Simulation summary

| Formula | Space group | Theory | Result |
|---|---|---|---|
| WC-type ZrS | - | r2SCAN | interband ε2 (3 eV) 13; interband ε2 (5 eV) 5.9 |
| MoRh2Pt6 | P42/mnm | r2SCAN | interband ε2 (0.5 eV) 125; interband ε2 (0.75 eV) 86; interband ε2 (1 eV) 88; interband ε2 (1.25 eV) 85; interband ε2 (1.5 eV) 64; interband ε2 (2 eV) 40 |
| Mg2Zr3Au3 | P63/mcm | r2SCAN | interband ε2 (0.5 eV) 67; interband ε2 (0.75 eV) 54; interband ε2 (1 eV) 37; interband ε2 (1.25 eV) 30; interband ε2 (1.5 eV) 30; interband ε2 (2 eV) 27 |
| La2FeN2 | I4/mmm | r2SCAN | interband ε2 (0.5 eV) 21; interband ε2 (0.75 eV) 9.8; interband ε2 (1 eV) 8.0; interband ε2 (1.25 eV) 7.2; interband ε2 (1.5 eV) 11; interband ε2 (2 eV) 5.6 |